When silver scandium chloride (Ag₃ScCl₆) in R3̄, no. 148 is calculated with r2SCAN+rVV10, the unit-cell volume (hexagonal axes, Z = 3) is 686.7 Å³.
We ran DFT-r2SCAN on tantalum vanadium carbide (TaV₅C₆) in C2/m, no. 12 and found that its unit-cell volume is 224.2 Å³ and its number of formula units Z is 2.
When silver cadmium mercury bromide (Ag₄CdHgBr₈) in Amm2, no. 38 is calculated with DFT-HSE06, the unit-cell volume (28 atoms) is 960.0 Å³.
When GaBPAs in R3m, no. 160 is calculated with DFT (LDA), the unit-cell volume (hexagonal axes) is 199.3 Å³, the number of formula units Z is 3 and the volume per atom is 16.61 Å³.
When the Pd-Fe compound PdFe₂ in P3̄m1, no. 164 is calculated with DFT-PBE, the unit-cell volume (3 atoms) is 40.20 Å³ and the volume per atom is 13.40 Å³.
We ran DFT (LDA) on ZrMo₂ Laves phase and found that its unit-cell volume is 420.4 Å³ and its number of atoms in the cell is 24.
When In3NP2 in P63mc is calculated with DFT-PBEsol, the unit-cell volume (Z = 2) is 262.6 Å³.
When gallium antimonide (GaSb) is calculated with SevenNet-l3i5 (machine-learned potential), the unit-cell volume is 234.5 Å³ and the number of atoms in the cell is 8.